With PBEsol, we obtain for Si1 Ti2 (P4/nmm, #129) a second-order elastic constant C$_{33}$ of 311.7 GPa, a second-order elastic constant C$_{44}$ of 80.97 GPa and a ν$_{H}$ of 0.344.
Calculations on Li1 Na1 Se1 (P4/nmm, #129) with PBEsol yield a second-order elastic constant C$_{33}$ of 55.56 GPa, a second-order elastic constant C$_{44}$ of 20.44 GPa, a ν$_{H}$ of 0.233, a v$_{L}$ (polycrystal) of 4.398 km s⁻¹, a S-wave velocity of the polycrystalline material of 2.594 km s⁻¹ and a Debye temperature derived from elastic moduli of 316.8 K.
Calculations on C4 Ta1 Ti2 W1 (R3m, #160) with PBEsol yield a second-order elastic constant C$_{33}$ of 541.4 GPa, a second-order elastic constant C$_{44}$ of 236.1 GPa, a ν$_{H}$ of 0.223, a v$_{L}$ (polycrystal) of 7.609 km s⁻¹, a S-wave velocity of the polycrystalline material of 4.541 km s⁻¹ and a Debye temperature derived from elastic moduli of 689.0 K.
Calculations on K$_{2}$Hg(CN)$_{4}$ (potassium tetracyanomercurate) (Fd$\bar{3}$m, #227) with vdW-DF-cx yield a second-order elastic constant C$_{33}$ of 20.3 GPa, a second-order elastic constant C$_{44}$ of 2.3 GPa and a second-order elastic constant C$_{66}$ of 2.3 GPa.
Calculations on Pd6 Sc1 Te1 (P4/mmm, #123) with HSE06 yield a second-order elastic constant C$_{33}$ of 196.6 GPa, a second-order elastic constant C$_{44}$ of 56.48 GPa, a ν$_{H}$ of 0.341, a v$_{L}$ (polycrystal) of 4.556 km s⁻¹, a S-wave velocity of the polycrystalline material of 2.240 km s⁻¹ and a Debye temperature derived from elastic moduli of 296.4 K.
Calculations on Ba1 Ca2 Mg1 O1 (P4/mmm, #123) with WC yield a second-order elastic constant C$_{33}$ of 70.59 GPa, a second-order elastic constant C$_{44}$ of 27.67 GPa, a ν$_{H}$ of 0.257, a v$_{L}$ (polycrystal) of 4.685 km s⁻¹, a S-wave velocity of the polycrystalline material of 2.679 km s⁻¹ and a Debye temperature derived from elastic moduli of 297.2 K.
With PBEsol, we obtain for chalcopyrite zinc tin phosphide a second-order elastic constant C$_{33}$ of 111 GPa, a second-order elastic constant C$_{44}$ of 53.5 GPa and a second-order elastic constant C$_{66}$ of 53.4 GPa.
With HSE06, we obtain for Al1 Nb2 Rh2 Sb1 (I$\bar{4}$2d, #122) (in the unit cell of Nb$_{2}$Rh$_{2}$InSb) a second-order elastic constant C$_{33}$ of 226.4 GPa, a second-order elastic constant C$_{44}$ of 78.43 GPa, a ν$_{H}$ of 0.288, a v$_{L}$ (polycrystal) of 5.582 km s⁻¹, a S-wave velocity of the polycrystalline material of 3.045 km s⁻¹ and a Debye temperature derived from elastic moduli of 377.5 K.
With PBEsol, we obtain for C1 Hf1 W1 (P31m, #157) a second-order elastic constant C$_{33}$ of 461.7 GPa, a second-order elastic constant C$_{44}$ of 145.6 GPa and a ν$_{H}$ of 0.273.
With PBEsol, we obtain for C6 Hf1 Ta2 W3 (P4/mmm, #123) a second-order elastic constant C$_{33}$ of 798.0 GPa, a second-order elastic constant C$_{44}$ of 171.4 GPa, a ν$_{H}$ of 0.245, a v$_{L}$ (polycrystal) of 6.508 km s⁻¹, a S-wave velocity of the polycrystalline material of 3.781 km s⁻¹ and a Debye temperature derived from elastic moduli of 566.3 K.
Calculations on As1 Ga1 S4 (I$\bar{4}$, #82) with PBEsol yield a second-order elastic constant C$_{33}$ of 42.00 GPa, a second-order elastic constant C$_{44}$ of 24.43 GPa, a ν$_{H}$ of 0.224, a v$_{L}$ (polycrystal) of 3.450 km s⁻¹, a S-wave velocity of the polycrystalline material of 2.058 km s⁻¹ and a Debye temperature derived from elastic moduli of 237.9 K.